SrCaBiI (R3m, #160)
functional: DFT-PBEsol
m_h* (harmonic average over directions): 0.339 m_0
Hill shear modulus: 13.43 GPa
Hill-averaged Young's modulus: 34.00 GPa
elastic stiffness c11: 46.26 GPa
elastic stiffness c12: 16.91 GPa

FrCs3Br4 (Cmmm, #65)
functional: DFT (r2SCAN)
remark: doubtful
m_h* (harmonic average over directions): 1.636 m_0

InSbS3 (Pmn2_1, #31)
functional: rVV10
remark: doubtful
m_h* (harmonic average over directions): 1.193 m_0

CO2 (Pnma, #62), under an applied pressure of 1 GPa
functional: DFT (LDA)
m_h* (harmonic average over directions): 3.744 m_0

MgCdS2 (P3m1, #156), at the lattice parameters of MgZnS2
functional: DFT-PBEsol
m_h* (harmonic average over directions): 0.526 m_0